Simulation summary

Q: What does DFT-r2SCAN give for FePd8Ag2 (space group C2/m, no. 12)?
A: The net magnetization is 0.51 Bohr magnetons per atom.

Q: What does DFT-r2SCAN give for V4Ru4Pt5 (space group I4/m, no. 87)?
A: The size of the spin moment per vanadium atom with spin-orbit interaction included is 0.99 μB, the size of the spin moment per ruthenium atom with spin-orbit interaction included is 0.38 μB and the total spin moment (SOC included) is 2.76 μB per formula unit.

Task: estimate the DFT-r2SCAN result for Y3CuAl2 (space group P4/mmm).
Answer: Y-4d N(E_F) per eV per Y atom 0.78, Cu-3d N(E_F) per eV per Cu atom 0.18 and Al-3p N(E_F) per eV per Al atom 0.28

Task: estimate the r2SCAN+U result for NiPuF6 (space group R-3, no. 148).
Answer: V/N 14.7 Å³ per atom